Computed values

r2SCAN run on Ca2Rh3PtAs4 (P-4m2, tetragonal) finished: formation energy from the elements = -0.81 eV atom⁻¹
PBEsol run on Ca2BiSb2 (Immm, orthorhombic) finished: formation energy from the elements = -0.74 eV atom⁻¹
r2SCAN run on Ba4LaIr3O12 (C2/m, monoclinic) finished: formation energy from the elements = -2.19 eV atom⁻¹
PET-OMAD-S+D3(BJ) (machine-learned potential) run on BiSeI (P63mc, hexagonal) finished: formation energy from the elements = -0.59 eV atom⁻¹; vs expt.: BiSeI (Pnma): formation enthalpy = -27.2 kcal/mol, or -0.393 eV/atom (vapour pressure measurement)
r2SCAN+rVV10 run on AgInSnSe4 (Imma) finished: formation energy from the elements = -0.48 eV atom⁻¹
r2SCAN+rVV10 run on Hg3Zn3Se5Te (P3m1, trigonal) finished: formation energy from the elements = -0.44 eV atom⁻¹
r2SCAN run on rhombohedral BiAlO3 finished: formation energy from the elements = -2.26 eV atom⁻¹
r2SCAN run on Ca3TeO4Br2 (Amm2) finished: formation energy from the elements = -2.46 eV atom⁻¹